DFT results

| Crystal | Space group | Theory | Result |
|---|---|---|---|
| CaSc3Zr2N6 | C2/m | r2SCAN | mean Bader atomic volume of calcium 10.5 Å³; mean Bader atomic volume of scandium 9.0 Å³; mean Bader atomic volume of zirconium 11.1 Å³; mean Bader atomic volume of nitrogen 14.1 Å³ |
| Ti4NiRu | P4/mmm | r2SCAN | mean Bader atomic volume of titanium 12.4 Å³; mean Bader atomic volume of nickel 18.1 Å³; mean Bader atomic volume of ruthenium 20.9 Å³ |
| corkite (Fe<sub>3</sub>H<sub>6</sub>O<sub>14</sub>PPbS) | - | r²SCAN+U | mean Bader atomic volume of lead 19.9 Å³; mean Bader atomic volume of iron 7.5 Å³; mean Bader atomic volume of hydrogen 1.7 Å³; mean Bader atomic volume of phosphorus 2.8 Å³; mean Bader atomic volume of sulfur 3.5 Å³; mean Bader atomic volume of oxygen 14.3 Å³ |
| InKMgP<sub>2</sub> | C2/m, no. 12 | r²SCAN+rVV10 | mean Bader atomic volume of potassium 23.9 Å³; mean Bader atomic volume of magnesium 6.3 Å³; mean Bader atomic volume of indium 23.2 Å³; mean Bader atomic volume of phosphorus 40.0 Å³ |
| BaGeIn<sub>2</sub>Pd | I4mm, no. 107 | r2SCAN | mean Bader atomic volume of barium 26.7 Å³; mean Bader atomic volume of palladium 24.6 Å³; mean Bader atomic volume of indium 23.7 Å³; mean Bader atomic volume of germanium 26.4 Å³ |
| Ba<sub>4</sub>O<sub>12</sub>Ru<sub>3</sub>Ta | R-3m, no. 166 | r2SCAN | mean Bader atomic volume of barium 21.9 Å³; mean Bader atomic volume of ruthenium 10.7 Å³; mean Bader atomic volume of tantalum 8.9 Å³; mean Bader atomic volume of oxygen 12.3 Å³ |
| Ac<sub>3</sub>Rb<sub>3</sub>Te<sub>8</sub>U | R-3m, no. 166 | r²SCAN+rVV10 | mean Bader atomic volume of rubidium 30.6 Å³; mean Bader atomic volume of actinium 27.9 Å³; mean Bader atomic volume of uranium 23.4 Å³; mean Bader atomic volume of tellurium 54.7 Å³ |
| B<sub>4</sub>Nb<sub>3</sub>Ti<sub>3</sub> | Amm2, no. 38 | r2SCAN | mean Bader atomic volume of titanium 10.3 Å³; mean Bader atomic volume of niobium 14.4 Å³; mean Bader atomic volume of boron 11.8 Å³ |
| Hf<sub>2</sub>Nb<sub>2</sub>Ru | I4/mmm, no. 139 | r2SCAN | mean Bader atomic volume of hafnium 15.1 Å³; mean Bader atomic volume of niobium 19.2 Å³; mean Bader atomic volume of ruthenium 22.5 Å³ |
| CoO<sub>4</sub>Te | P2/m, no. 10 | r²SCAN+U+rVV10 | mean Bader atomic volume of cobalt 9.8 Å³; mean Bader atomic volume of tellurium 9.2 Å³; mean Bader atomic volume of oxygen 13.3 Å³ |
| C<sub>8</sub>H<sub>8</sub>EuNO<sub>9</sub> | P-1, no. 2 | r²SCAN+rVV10 | mean Bader atomic volume of nitrogen 9.0 Å³; mean Bader atomic volume of hydrogen 3.9 Å³; mean Bader atomic volume of europium 14.3 Å³; mean Bader atomic volume of carbon 8.2 Å³; mean Bader atomic volume of oxygen 15.5 Å³ |
| Sr2Rh4Sb3 | Cmce | r2SCAN | mean Bader atomic volume of strontium 17.5 Å³; mean Bader atomic volume of rhodium 20.9 Å³; mean Bader atomic volume of antimony 22.5 Å³ |
| Ti8CN4 | R-3m | r2SCAN | mean Bader atomic volume of titanium 11.5 Å³; mean Bader atomic volume of carbon 14.1 Å³; mean Bader atomic volume of nitrogen 11.4 Å³ |
| InNi<sub>2</sub>Zn<sub>3</sub> | P6/mmm, no. 191 | r2SCAN | mean Bader atomic volume of nickel 13.2 Å³; mean Bader atomic volume of zinc 13.1 Å³; mean Bader atomic volume of indium 19.3 Å³ |
| AsBO<sub>3</sub> | P2<sub>1</sub>/c, no. 14 | r²SCAN+rVV10 | mean Bader atomic volume of boron 1.7 Å³; mean Bader atomic volume of arsenic 15.4 Å³; mean Bader atomic volume of oxygen 15.1 Å³ |
| Cu<sub>8</sub>Ga<sub>3</sub> | C2/m, no. 12 | r2SCAN | mean Bader atomic volume of copper 12.0 Å³; mean Bader atomic volume of gallium 12.9 Å³ |
| BeN<sub>2</sub>Sn | I-42d, no. 122 | r2SCAN | mean Bader atomic volume of beryllium 1.6 Å³; mean Bader atomic volume of tin 13.2 Å³; mean Bader atomic volume of nitrogen 14.6 Å³ |
| CoNb<sub>2</sub>Pt | P4/mmm, no. 123 | r2SCAN | mean Bader atomic volume of niobium 13.8 Å³; mean Bader atomic volume of cobalt 13.3 Å³; mean Bader atomic volume of platinum 20.7 Å³ |
| pyrochlore thulium stannate | - | r2SCAN | mean Bader atomic volume of thulium 12.4 Å³; mean Bader atomic volume of tin 9.9 Å³; mean Bader atomic volume of oxygen 13.1 Å³ |
| AgNiTi | I4mm, no. 107 | r2SCAN | mean Bader atomic volume of titanium 10.0 Å³; mean Bader atomic volume of nickel 14.9 Å³; mean Bader atomic volume of silver 18.5 Å³ |
| Ba<sub>2</sub>Ge<sub>3</sub>In | Cm, no. 8 | r2SCAN | mean Bader atomic volume of barium 29.3 Å³; mean Bader atomic volume of indium 31.0 Å³; mean Bader atomic volume of germanium 29.8 Å³ |
| RuTa<sub>2</sub>W<sub>2</sub> | I4/mmm, no. 139 | r2SCAN | mean Bader atomic volume of tantalum 14.0 Å³; mean Bader atomic volume of tungsten 17.2 Å³; mean Bader atomic volume of ruthenium 18.6 Å³ |
| Co<sub>5</sub>Fe<sub>3</sub> | Im-3m, no. 229 | r2SCAN | mean Bader atomic volume of iron 10.8 Å³; mean Bader atomic volume of cobalt 11.6 Å³ |
| Ag5Cl8 | C2/m | r²SCAN+rVV10 | mean Bader atomic volume of silver 17.4 Å³; mean Bader atomic volume of chlorine 26.9 Å³ |
| IrBrF2 | C2/m | r²SCAN+rVV10 | mean Bader atomic volume of iridium 15.3 Å³; mean Bader atomic volume of bromine 27.2 Å³; mean Bader atomic volume of fluorine 13.4 Å³ |
| PdAg2 | C2/m | r2SCAN | mean Bader atomic volume of palladium 16.7 Å³; mean Bader atomic volume of silver 16.2 Å³ |
| B<sub>2</sub>Be<sub>3</sub>Mo<sub>2</sub> | C2/m, no. 12 | r2SCAN | mean Bader atomic volume of molybdenum 16.5 Å³; mean Bader atomic volume of beryllium 2.9 Å³; mean Bader atomic volume of boron 11.8 Å³ |
| C<sub>3</sub>HfNb<sub>2</sub> | Immm, no. 71 | r2SCAN | mean Bader atomic volume of hafnium 10.6 Å³; mean Bader atomic volume of niobium 11.1 Å³; mean Bader atomic volume of carbon 12.3 Å³ |
| CsAg2TiCl8 | P-1 | r²SCAN+rVV10 | mean Bader atomic volume of cesium 37.7 Å³; mean Bader atomic volume of silver 19.3 Å³; mean Bader atomic volume of titanium 8.2 Å³; mean Bader atomic volume of chlorine 29.4 Å³ |
| Al<sub>2</sub>CrCuIr<sub>2</sub>V<sub>2</sub> | P-4m2, no. 115 | r2SCAN | mean Bader atomic volume of vanadium 9.6 Å³; mean Bader atomic volume of chromium 12.1 Å³; mean Bader atomic volume of iridium 25.4 Å³; mean Bader atomic volume of copper 13.3 Å³; mean Bader atomic volume of aluminum 5.4 Å³ |
| Ba<sub>3</sub>CaS<sub>6</sub>Sr<sub>2</sub> | C2/m, no. 12 | r²SCAN+rVV10 | mean Bader atomic volume of barium 26.8 Å³; mean Bader atomic volume of strontium 19.1 Å³; mean Bader atomic volume of calcium 14.4 Å³; mean Bader atomic volume of sulfur 35.9 Å³ |
| C2H5AgN2O5 (glycine silver nitrate) | P21/c, No. 14 | r²SCAN+rVV10 | mean Bader atomic volume of silver 18.9 Å³; mean Bader atomic volume of carbon 5.9 Å³; mean Bader atomic volume of oxygen 14.0 Å³; mean Bader atomic volume of nitrogen 8.8 Å³; mean Bader atomic volume of hydrogen 3.4 Å³ |